crystal  symmetry  case  method  result  experiment
CsAlSe2  C2/c  -  r2SCAN+rVV10  density 3.97 g/cm³; energy above competing phases -99 meV/atom; cohesive energy 3.87 eV/atom  -
CaPdF6  R-3  -  r2SCAN+U  density 3.80 g/cm³; energy above competing phases -84 meV/atom  density 3.81 g/cm³ (LiSbF6 type, X-ray)
CsAgFeF6  P4/nmm  -  r2SCAN+U  density 4.35 g/cm³; energy above competing phases 59 meV/atom  -
GdGa2  P63/mmc  -  DFT-PBE  density 7.57 g/cm³; cohesive energy 3.63 eV/atom; states at Fermi level 0.48 per eV per atom  -
Cr3RhN  Pm-3m  -  DFT-r2SCAN  density 7.48 g/cm³; energy above competing phases 69 meV/atom; cohesive energy 4.47 eV/atom; states at Fermi level 0.74 per eV per atom  -
SrCu(SeO3)2  C2/c  -  DFT-r2SCAN  density 4.39 g/cm³; energy above competing phases -10 meV/atom; cohesive energy 4.22 eV/atom  -
NaRh2B2  C2/m  no spin  DFT-r2SCAN  density 5.77 g/cm³; cohesive energy 5.19 eV/atom; states at Fermi level 0.24 per eV per atom  -
LiGeI3  R3m  -  r2SCAN+D4  density 4.38 g/cm³  -
LaAuGe  P63mc  -  DFT-r2SCAN  density 9.46 g/cm³; cohesive energy 4.72 eV/atom; states at Fermi level 0.19 per eV per atom  -
CrReRuP  I-4  ISPIN = 1  DFT-r2SCAN  density 12.13 g/cm³; cohesive energy 5.42 eV/atom; states at Fermi level 0.746 per eV per atom  -
hafnium nitride iodide  R-3m  -  r2SCAN+D4  density 8.47 g/cm³; energy above competing phases 53 meV/atom  -
Tl2BaSnSe4  I-42m  -  DFT-r2SCAN  density 6.53 g/cm³; cohesive energy 3.42 eV/atom  -
SiPN3  C2/c  -  DFT-r2SCAN  density 4.00 g/cm³; energy above competing phases 104 meV/atom; cohesive energy 5.20 eV/atom  -
RbCaCoH6  F-43m  -  DFT-r2SCAN  density 2.97 g/cm³; energy above competing phases 51 meV/atom; cohesive energy 2.76 eV/atom  -
ZrVAs  I4/mmm  -  DFT-r2SCAN  density 7.14 g/cm³; energy above competing phases -78 meV/atom; cohesive energy 5.39 eV/atom; states at Fermi level 0.52 per eV per atom  -
strontium chromite  P4/mmm  -  r2SCAN+U  density 5.59 g/cm³  -